DFT results

When tetragonal CaSiP$_2$ (space group P4$_1$2$_1$2) is calculated with r²SCAN, the elastic constant (C11) is 144 GPa, the elastic constant (C12) is 18.2 GPa, the elastic constant (C13) is 34.4 GPa, the elastic constant (C33) is 119 GPa, the elastic constant (C44) is 35.4 GPa and the elastic constant (C66) is 21.8 GPa. We ran r²SCAN on IrZnIn (space group Imma) and found that its elastic constant (C44) is 98.5 GPa, its elastic constant (C55) is 64.4 GPa and its elastic constant (C66) is 66.5 GPa. We ran r²SCAN on tetragonal ZrTiCu$_4$ (space group P4/mmm) and found that its elastic constant (C11) is 154 GPa, its elastic constant (C12) is 147 GPa, its elastic constant (C13) is 120 GPa, its elastic constant (C33) is 201 GPa, its elastic constant (C44) is 65.3 GPa and its elastic constant (C66) is 116 GPa. When Y3Ga4Ge2 (space group C2/m) is calculated with r²SCAN, the elastic constant (C11) is 132 GPa, the elastic constant (C12) is 65.5 GPa, the elastic constant (C13) is 26.7 GPa, the elastic constant (C22) is 183 GPa, the elastic constant (C23) is 33.8 GPa and the elastic constant (C33) is 181 GPa. When monoclinic Rh$_2$GeSb (space group P2$_1$/m) is calculated with r²SCAN, the elastic constant (C46) is 6.2 GPa. When tetragonal Sc$_2$InSb (space group I$\bar{4}$m2) is calculated with r²SCAN, the elastic constant (C11) is 128 GPa, the elastic constant (C12) is 94.2 GPa, the elastic constant (C13) is 26.3 GPa, the elastic constant (C33) is 131 GPa, the elastic constant (C44) is 39.9 GPa and the elastic constant (C66) is 84.3 GPa. When antiperovskite Ho$_3$AlC is calculated with r²SCAN, the elastic constant (C11) is 195 GPa, the elastic constant (C12) is 33.6 GPa and the elastic constant (C44) is 67.1 GPa. We ran r²SCAN on orthorhombic HfPtGe (space group Pnma) and found that its elastic constant (C11) is 273 GPa, its elastic constant (C12) is 142 GPa, its elastic constant (C13) is 129 GPa, its elastic constant (C22) is 280 GPa, its elastic constant (C23) is 143 GPa and its elastic constant (C33) is 341 GPa.